Calculated properties

B2 RuHf; r2SCAN+D4; total magnetic moment 0.00 μB per formula unit
Hg₃RhRb (space group P6₃/mmc, hexagonal); r2SCAN+rVV10; total magnetic moment 0.00 μB/formula unit
Mo₇Nb₂C₆O₂N₂ (space group P-3m1, trigonal); r2SCAN; magnetic moment 0.00 μB/formula unit
Ba4ZnCuF12 (space group C2/m); HSE06 (remark: another spin order may be lower); net magnetic moment 1.00 μB per formula unit
RhTaBaO₆ (space group P312, trigonal); HISS (remark: other calculations of this phase find no net moment); total magnetic moment 2.00 μB per formula unit
In₆Sc₉NaK₂Se₁₈ (space group Cmcm, orthorhombic); r2SCAN; total magnetic moment 0.00 μB per formula unit
Sn₂Ni₂BaO₇ (space group I4/mmm, tetragonal); MS0 (remark: not the ground state); net magnetic moment per f.u. 4.00 μB
CsNb14V9Mo2Cr12Si6Te2 (space group P-6m2); r2SCAN; net moment 0.00 μB/formula unit
MnSrCs₂I₂Br₄ (space group I4/mmm, tetragonal); vdW-DF-cx (remark: another spin order may be lower); total magnetic moment per formula unit 5.0 μB
CdCs₂S₂ (space group Ibam, orthorhombic); r2SCAN; total magnetic moment 0.00 μB/formula unit
Ti₅KO₄Te₂ (space group P4/mmm, tetragonal); r2SCAN; total magnetic moment 0.00 μB per formula unit
AlGaInMn₃ (space group Pm, monoclinic); r2SCAN (remark: another spin order may be lower); magnetic moment per formula unit 10.13 μB